Computed values

r²SCAN+rVV10 with HSE06 band edges gives Sb vacancy in SbSiTe3 (R-3) (in the growth that favours it most) (remark: From another starting structure this defect rearranged the whole cell, so a lower form exists, its energies are upper limits, and its levels may be wrong) a defect formation energy at the valence band maximum (q = 0) of 0.95 eV, a defect formation energy at the valence band maximum (q = -1) of 0.96 eV, a defect formation energy at the valence band maximum (q = -2) of 1.01 eV and a defect formation energy at the valence band maximum (q = -3) of 1.12 eV.
r²SCAN+rVV10 gives RbTaCl6 (C2/c) a phonon free energy Fph(50 K) of 29 meV/atom, a phonon free energy Fph(100 K) of 23 meV/atom, a phonon free energy Fph(200 K) of -1 meV/atom, a phonon free energy Fph(298 K) of -36 meV/atom, a phonon free energy Fph(600 K) of -186 meV/atom and a phonon free energy Fph(1000 K) of -443 meV/atom.
r2SCAN meta-GGA gives simmonsite Na2LiAlF6 an elastic constant C11 of 114 GPa, an elastic constant C12 of 36.8 GPa, an elastic constant C13 of 45.1 GPa, an elastic constant C22 of 114 GPa, an elastic constant C23 of 47.5 GPa and an elastic constant C33 of 107 GPa.
r2SCAN meta-GGA predicts that LiAcMgSe3 (P2_1/m) has an energy above the convex hull of 47 meV/atom, a cohesion energy of 4.19 eV atom⁻¹, a crystallographic density Dx of 5.59 g/cc and a SOC-corrected formation energy of -1.789 eV atom⁻¹.
r2SCAN meta-GGA predicts that Y2Ir2Al (C2/c) has an elastic constant C46 of -0.7 GPa.
r²SCAN+rVV10 shifted to the HSE06 gap predicts that BaAgCuSe2 (Cmme) has a n (E ∥ a, λ = 589 nm) of 2.83, a n (E ∥ b, λ = 589 nm) of 3.28 and a nc(589 nm) of 2.85.
r2SCAN meta-GGA gives YSc2Rh (Pnma) a ΔEf of -0.53 eV atom⁻¹.
ensemble Monte Carlo (on r²SCAN's valleys corrected by HSE06, with an input set by hand) gives Ge3SiS8 (P-42m) (bands: hse06, direction: fastest, kelvin: 300, field: 100, length: 50, deformation: 0.5) (remark: with an input chosen by hand) a MC-simulated electron mobility μn along the applied field of 250 cm2/V·s.
r2SCAN meta-GGA gives Sr3CaHf4O12 (Pm) a largest linear electro-optic coefficient of 1.04 pm/V, a largest product of the cubed refractive index and the Pockels coefficient of 8.63 pm/V and a highest n³r normalized by the relative permittivity in the field direction of 0.31 pm/V.
PET-OMAD-S (machine-learned potential) predicts that TlCuHfSe3 (Cmcm) has a modulus of rigidity (Hill average) of 23.62 GPa, a polycrystalline Young's modulus (Hill) of 60.36 GPa, a VRH Poisson's ratio of 0.278, a longitudinal wave speed cL in a polycrystal of 3.034 km s⁻¹, a speed of sound (shear waves, polycrystal) of 1.682 km s⁻¹ and a Debye temperature (elastic) of 197.2 K.
r2SCAN meta-GGA gives the bismuth metasilicate (310) surface (Cmc2_1) (O-terminated, with O beneath, from the bulk band edges) a surface EA of 3.47 eV.
r2SCAN meta-GGA gives VFe4Pt5 (P4/mmm) a d ln μ/d ln V of the magnetic moment μ of 0.41 and a bulk modulus of elasticity of 225 GPa.
r2SCAN meta-GGA gives scandium polonide (P6_3/mmc) a current spin polarisation (positive for majority spin) of 0.00 %, a minimum directional plasma frequency of 2.03 eV, a maximum plasma frequency over all directions of 3.01 eV, a ρλ product of 28.2 10⁻¹⁶ Ω m², a resistivity–mean free path product along the most favorable axis of 20.7 10⁻¹⁶ Ω m² and a ρλ figure of merit along the least favorable axis of 34.4 10⁻¹⁶ Ω m².
r2SCAN meta-GGA gives Ba2Zn3Si (Fmmm) a ρλ along the worst axis of 56.0 ×10⁻¹⁶ Ω m².
r²SCAN + SOC gives electron carriers in BiGa2O2(AsO4) (C2/c) a S (900 K, doping 1e+18 cm⁻³) of -577 μV/K, a S (900 K, doping 1e+19 cm⁻³) of -380 μV/K, a S (900 K, doping 1e+20 cm⁻³) of -192 μV/K and a S (900 K, doping 1e+21 cm⁻³) of -52 μV/K.
r²SCAN+D3(BJ) gives Cd2Sn3O8 (C2/m) an effective mass of electrons of 0.24 mₑ.